{"formula": "ThAg2Cs2Se4", "sg": "C2/m", "xc": "r²SCAN+rVV10", "energy above the convex hull [meV atom⁻¹]": 0.0, "E_coh [eV per atom]": 4.12, "density [g/cm3]": 6.25, "SOC-corrected formation energy [eV per atom]": -1.330}
{"formula": "CdC12N2H10Br2", "sg": "P-1", "xc": "r²SCAN+rVV10", "energy above the convex hull [meV atom⁻¹]": 191, "E_coh [eV per atom]": 4.92, "density [g/cm3]": 2.47}
{"formula": "BiHSe2O6", "sg": "Cc", "xc": "r²SCAN+rVV10", "energy above the convex hull [meV atom⁻¹]": 7, "E_coh [eV per atom]": 3.78, "density [g/cm3]": 5.45, "SOC-corrected formation energy [eV per atom]": -0.991}
{"formula": "ordered Cs0.5Rb0.5CaAs", "sg": "P4mm", "xc": "r²SCAN+rVV10", "energy above the convex hull [meV atom⁻¹]": 4, "E_coh [eV per atom]": 3.09, "density [g/cm3]": 3.51}
{"formula": "AcFe2RhO8", "sg": "P2/m", "xc": "r²SCAN+U", "energy above the convex hull [meV atom⁻¹]": 185, "density [g/cm3]": 5.92, "SOC-corrected formation energy [eV per atom]": -1.621}
{"formula": "RbTlB2F8", "sg": "R-3m", "xc": "DFT-r2SCAN", "energy above the convex hull [meV atom⁻¹]": 11, "E_coh [eV per atom]": 4.89, "density [g/cm3]": 4.10, "SOC-corrected formation energy [eV per atom]": -3.015}
{"formula": "CdI2-type vanadium diiodide", "sg": "P-3m1", "xc": "r²SCAN+U+rVV10", "energy above the convex hull [meV atom⁻¹]": 0.0, "density [g/cm3]": 5.18, "SOC-corrected formation energy [eV per atom]": -0.755, "experiment": "density = 5 g/cm³ (273 K), formation enthalpy = -262 kJ/mol, or -0.9051 eV/atom (298 K)"}
{"formula": "OsNiRaO6", "sg": "P312", "xc": "r²SCAN+U", "energy above the convex hull [meV atom⁻¹]": 23, "density [g/cm3]": 6.89, "SOC-corrected formation energy [eV per atom]": -1.636}
{"formula": "C20H24N2O6", "sg": "P-1", "xc": "r²SCAN+rVV10", "energy above the convex hull [meV atom⁻¹]": 270, "E_coh [eV per atom]": 4.75, "density [g/cm3]": 1.42}
{"formula": "CuRbCl2", "sg": "R-3m", "xc": "r²SCAN+rVV10", "energy above the convex hull [meV atom⁻¹]": 127, "E_coh [eV per atom]": 3.25, "density [g/cm3]": 2.35}
{"formula": "Ca2Si5N8", "sg": "P2_1", "xc": "DFT-r2SCAN", "energy above the convex hull [meV atom⁻¹]": 25, "E_coh [eV per atom]": 5.77, "density [g/cm3]": 3.14}
{"formula": "Mg2PoSe", "sg": "I-42d", "xc": "r²SCAN+rVV10", "energy above the convex hull [meV atom⁻¹]": 30, "E_coh [eV per atom]": 3.27, "density [g/cm3]": 4.54, "SOC-corrected formation energy [eV per atom]": -1.016}
{"formula": "In5AuS8", "sg": "F-43m", "xc": "DFT-r2SCAN", "energy above the convex hull [meV atom⁻¹]": 22, "E_coh [eV per atom]": 3.47, "density [g/cm3]": 5.33, "SOC-corrected formation energy [eV per atom]": -0.675}
{"formula": "C18H17FO2S", "sg": "P-1", "xc": "r²SCAN+rVV10", "energy above the convex hull [meV atom⁻¹]": 199, "E_coh [eV per atom]": 4.98, "density [g/cm3]": 1.44}
{"formula": "BSeF", "sg": "Pm", "xc": "r²SCAN+rVV10", "energy above the convex hull [meV atom⁻¹]": 32, "E_coh [eV per atom]": 4.71, "density [g/cm3]": 3.95}
{"formula": "SrBa5Te6", "sg": "C2/m", "xc": "r²SCAN+rVV10", "energy above the convex hull [meV atom⁻¹]": 6, "E_coh [eV per atom]": 4.44, "density [g/cm3]": 5.06, "SOC-corrected formation energy [eV per atom]": -2.089}